[DFT (PBE)] Tb2NiSi2 (space group C2/m): unit cell volume (Z = 4) = 382.6 Å³
[r2SCAN meta-GGA] Ru2Os10B15 (space group Cmcm): unit cell volume = 1063 Å³, number of formula units Z = 4
[r2SCAN meta-GGA] ScCuZn3 (space group P21/m): unit cell volume = 154.5 Å³, number of atoms in the cell = 10
[DFT-LDA] metacinnabar (mercuric sulfide): volume of the conventional unit cell (8 atoms) = 198.3 Å³